DFT results

crystal, symmetry, case, theory, remark, frequency of the lowest Γ-point optical mode (negative values denote imaginary frequencies) [cm⁻¹]
WRu3, P4/mmm, -, r2SCAN, -, 100.1
MgHgSn2P4, I-4, -1.6% uniaxial strain along [001], MACE-MPA-0 (machine-learned potential), -, 43.49
Al2Te2ClBr, Cm, -, rVV10, -, 34.94
CrPdNi4, F-43m, -, PBEsol, not the ground state, 74.89